Computed values

We ran r²SCAN on the Sc-Cu-Zn compound Sc3CuZn2 (P4/mmm) and found that its shear modulus is 47.7 GPa, its Young's modulus is 121 GPa, its Poisson coefficient is 0.27, its mass per unit volume is 5.07 g/cm³, its bulk modulus of elasticity is 86.7 GPa and its universal anisotropic index is 0.94.
When FeTh2S5 (C2/c) is calculated with r²SCAN, the bulk modulus B0 is 89 GPa.
We ran r²SCAN+rVV10 with HSE06 band edges on Mn on In's site in AgCd2InS4 (I-42m) and found that its ZPL (e⁻ capture at q = 0) is 0.93 eV, its reorganisation energy λ for electron capture by a centre of charge 0 is 0.24 eV, its average phonon energy ⟨ħω⟩ for electron trapping at a defect of charge 0 is 36 meV and its vertical emission energy for radiative electron capture by the 0 state is 0.69 eV.
We ran r²SCAN on the Fe-Pd-Pt compound FePd3Pt2 (Cmmm) and found that its ε2^inter(3 eV) is 11 and its ε2^inter(5 eV) is 4.8.
When the La-Ir-Pt-Sn compound La3IrPt2Sn3 (P-62m) is calculated with r²SCAN, the number of electrons in occupied 5d states per Pt atom is 8.9, the occupied Pt 5d band centre relative to EF is -3.35 eV, the number of electrons in occupied 5s states per Sn atom is 1.3, the occupied Sn 5s band centre relative to EF is -7.53 eV, the number of electrons in occupied 5p states per Sn atom is 2.7 and the occupied Sn 5p band centre relative to EF is -2.75 eV.
When CuC3N7H4 (P-1) is calculated with r²SCAN+rVV10, the single-crystal elastic constant C45 is -4.6 GPa, the single-crystal elastic constant C46 is -3.3 GPa and the single-crystal elastic constant C56 is 0.3 GPa.
When CoO2 (cobalt oxide) (C2/m) is calculated with r²SCAN+U+rVV10, the single-crystal elastic constant C44 is 11.6 GPa, the single-crystal elastic constant C55 is 13.5 GPa, the single-crystal elastic constant C66 is 122 GPa, the single-crystal elastic constant C15 is 5.2 GPa, the single-crystal elastic constant C25 is -5.1 GPa and the single-crystal elastic constant C35 is 0.1 GPa.
When C8O4Te2 (Pca2_1) is calculated with mBJ, the directional harmonic mean hole mass ⟨1/mh*⟩⁻¹ is 2.686 m_e.